1. monoclinic Gd(SH)<sub>2</sub>Cl [P2<sub>1</sub>/m]: r2SCAN+rVV10 magnetic moment 1.17 μB/atom
2. cubic HfRh<sub>3</sub> [Pm-3m]: DFT-r2SCAN magnetic moment 0.00 μB/atom
3. tetragonal InCuFe<sub>2</sub>S<sub>4</sub> [I-42m]: DFT-HSE06 magnetic moment 0.00 μB/atom
4. trigonal LiCa<sub>4</sub>La<sub>6</sub>V<sub>6</sub>O<sub>26</sub> [P-3]: DFT-r2SCAN (remark: the magnetic order is undecided) magnetic moment 0.12 μB/atom